{"formula": "scheelite-type PbWO4", "sg": "I41/a, tetragonal", "xc": "r²SCAN", "unit cell volume (24 atoms) [Å³]": 361.4}
{"formula": "Fr5HI4", "sg": "I4", "xc": "r2SCAN+rVV10", "cell volume (Z = 2) [Å³]": 1093}
{"formula": "Rb2PtBr4", "sg": "I4/mmm, tetragonal", "xc": "r2SCAN+rVV10", "volume of the conventional unit cell [Å³]": 501.3, "number of atoms in the cell": 14, "volume per atom [Å³]": 35.81}
{"formula": "Cu4Sb4SeS3Te4", "sg": "Pm, monoclinic", "xc": "rev-vdW-DF2", "unit cell volume (16 atoms) [Å³]": 398.2}
{"formula": "MoO3", "sg": "P63/m, hexagonal", "xc": "r2SCANh", "cell volume V (24 atoms) [Å³]": 366.2}
{"formula": "Mn3MoN4", "sg": "P4/mmm, tetragonal", "xc": "r²SCAN", "cell volume (8 atoms) [Å³]": 83.36}
{"formula": "LaTi2O6", "sg": "I-42m, tetragonal", "xc": "DFT-LDA", "cell volume V (18 atoms) [Å³]": 221.8, "volume per atom [Å³]": 12.32}
{"formula": "defect chalcopyrite CdGa2Se4", "xc": "PET-OMat-S+D3(BJ) (machine-learned potential)", "unit-cell volume (Z = 2) [Å³]": 357.8}
{"formula": "GdSF", "sg": "P4/nmm, tetragonal", "xc": "GGA-PBEsol", "unit-cell volume [Å³]": 97.82, "number of atoms in the cell": 6}
{"formula": "La2Ir", "sg": "Pnnm, orthorhombic", "xc": "r²SCAN", "unit cell volume (Z = 2) [Å³]": 202.1}
{"formula": "CmNi2", "sg": "Fd-3m, cubic", "xc": "GGA-PBEsol", "remark": "not the ground state", "unit cell volume [Å³]": 352.5, "number of atoms in the cell": 24}
{"formula": "PdCu4", "sg": "I4/m", "xc": "PET-OMAD-S (machine-learned potential)", "unit-cell volume [Å³]": 120.3, "number of atoms in the cell": 10}
{"formula": "Pt2SnSb", "sg": "P21/m, monoclinic", "xc": "r²SCAN", "unit-cell volume (Z = 2) [Å³]": 158.5}
{"formula": "Zn2In", "sg": "Cmcm, orthorhombic", "xc": "r²SCAN", "volume of the unit cell (12 atoms) [Å³]": 219.4}
{"formula": "Mn2W", "sg": "C2/m", "xc": "HSE", "remark": "doubtful", "unit cell volume [Å³]": 193.5, "number of formula units Z": 4, "volume per atom [Å³]": 16.13}
{"formula": "ZrSnO4", "sg": "P-421m, tetragonal", "xc": "HSE", "unit cell volume (Z = 2) [Å³]": 149.3, "volume per atom [Å³]": 12.44}
{"formula": "Ni3S2", "sg": "Ia-3d, cubic", "xc": "r²SCAN", "unit-cell volume (40 atoms) [Å³]": 531.2}
{"formula": "PbGe5C2", "sg": "Pmm2", "xc": "GGA-PBEsol", "volume of the unit cell (Z = 1) [Å³]": 148.8, "volume per atom [Å³]": 18.61}
{"formula": "GaB4P4Sb", "sg": "I-4", "xc": "GGA-PBEsol", "unit-cell volume [Å³]": 281.8, "number of atoms in the cell": 20}
{"formula": "AgBr3", "sg": "R-3m, rhombohedral", "xc": "BEEF-vdW", "unit cell volume (hexagonal axes, 12 atoms) [Å³]": 407.1, "volume per atom [Å³]": 33.93}
{"formula": "NaCu4S4", "sg": "P-3m1, trigonal", "xc": "r2SCAN+rVV10", "volume of the unit cell [Å³]": 147.8, "number of formula units Z": 1}
{"formula": "half-Heusler ZrNiSn", "xc": "r²SCAN", "volume of the unit cell (12 atoms) [Å³]": 228.7}
{"formula": "MgZnIn4Ge2N8", "sg": "P-4, tetragonal", "xc": "r2SCANh", "unit cell volume [Å³]": 212.8, "number of atoms in the cell": 16}
{"formula": "Pb2SeS3", "sg": "Pmc21, orthorhombic", "xc": "GGA-PBEsol", "unit-cell volume (12 atoms) [Å³]": 283.8}